Computed values

K4CdP2 [R-3m], at 300 K by r2SCAN+rVV10 => phonon frequency below which 50% of the heat is carried 32 1/cm, phonon frequency below which 90% of the heat is carried 96 1/cm
Sm2(CN2)3 [#12], at 600 kelvin by DFT (r2SCAN) => phonon frequency below which 50% of the heat is carried 66 1/cm
CdZnSi2As4 [I-4], at 300 K by DFT (r2SCAN) => phonon frequency below which 50% of the heat is carried 37 1/cm, phonon frequency below which 90% of the heat is carried 103 1/cm
NbCoGe [F-43m], at 300 K by DFT (r2SCAN) => phonon frequency below which 50% of the heat is carried 136 1/cm, phonon frequency below which 90% of the heat is carried 219 1/cm